{"formula": "Pn-3m SiC2N4(100) on P-4m2 AlGaAs2(100) [zincblende (110)], fit 3", "xc": "r2SCAN+rVV10", "separation work [J/m^2]": 0.890, "minimum atom–atom distance between film and substrate [Å]": 1.82, "interfacial dipole energy [eV]": 1.31}
{"formula": "Pmc21 InGaN2(010) [wurtzite (10-10)] on R-3m YOF(0001)", "xc": "r2SCAN+rVV10", "separation work [J/m^2]": 0.69, "minimum atom–atom distance between film and substrate [Å]": 2.00, "interfacial dipole energy [eV]": 1.00}
{"formula": "orthorhombic Pd3S(110) on a TiSi2(111) [Fddd] substrate, fit 2", "xc": "r2SCAN+rVV10", "separation work [J/m^2]": 3.39, "minimum atom–atom distance between film and substrate [Å]": 2.26, "contact potential across the interface [eV]": 0.347}
{"formula": "CsCl-type PrHg(110) on a triclinic HfZrO4(001) [baddeleyite (001)] substrate", "xc": "r2SCAN+rVV10", "remark": "this method failed a lab check: work of separation", "separation work [J/m^2]": 1.49}
{"formula": "P21/c SrBiO3(011) on 4H SiC(10-10)", "xc": "r2SCAN+rVV10", "separation work [J/m^2]": 3.18, "minimum atom–atom distance between film and substrate [Å]": 1.36, "interfacial dipole energy [eV]": -1.58}
{"formula": "anti-ThCr2Si2-type Gd2BiO2(001) on a cubic NaCl(100) substrate, fit 2", "xc": "r2SCAN+rVV10", "remark": "this method failed a lab check: work of separation", "separation work [J/m^2]": 0.209}
{"formula": "cubic TiN(100) on a cubic NaF(100) substrate", "xc": "r2SCAN+rVV10", "remark": "this method failed a lab check: work of separation", "separation work [J/m^2]": 0.363}
{"formula": "tetragonal Ca4As2O(001) on a triclinic Fe3Al2Si3(001) substrate", "xc": "r2SCAN+rVV10", "separation work [J/m^2]": 1.59, "minimum atom–atom distance between film and substrate [Å]": 2.48, "interfacial dipole energy [eV]": -1.01}